| crystal | symmetry | functional | result |
|---|---|---|---|
| CsRbNa2Cu2P2 | Pm | GGA-PBEsol | conventional cell volume (8 atoms) 212.5 Å³; volume per atom 26.57 Å³ |
| beta-indium(II) selenide | - | optB86b-vdW | conventional cell volume (Z = 4) 239.0 Å³ |
| RbGd2Si4 | Ima2 | PBE+U | conventional cell volume 1426 Å³; number of formula units Z 8 |
| Ti6CoP2 | P-62m | r2SCAN meta-GGA | conventional cell volume 131.9 Å³; number of formula units Z 1; volume per atom 14.66 Å³ |
| Li2TlAs | R3m | r2SCAN meta-GGA | conventional cell volume (hexagonal axes) 241.7 Å³; number of formula units Z 3; volume per atom 20.14 Å³ |
| BeCu2GeTe2Se2 | C2 | PBEsol0 | conventional cell volume 355.6 Å³; number of atoms in the cell 16 |
| rubidium metaborate | R-3c | GGA-PBEsol | conventional cell volume (hexagonal axes, Z = 18) 1152 Å³ |
| Sc2Ta3TiFe6 | I4mm | GGA-PBEsol | conventional cell volume (24 atoms) 330.9 Å³ |